monoclinic In3PtBa3 (space group C2/m, #12); r2SCAN meta-GGA; hull distance: 56 meV atom⁻¹; E_coh: 3.36 eV per atom; density of states at the Fermi energy: 0.75 per eV per atom; band-structure Sommerfeld coefficient γ_band: 12.39 mJ/(mol K²); crystallographic density D_x: 6.44 g/cm^3; E_form (SOC): -0.640 eV per atom
cubic HgPd (space group P2_13, #198); r²SCAN, harmonic, at constant volume; harmonic heat capacity C_V at 298 K (r2SCAN): 49.0 J/(mol K)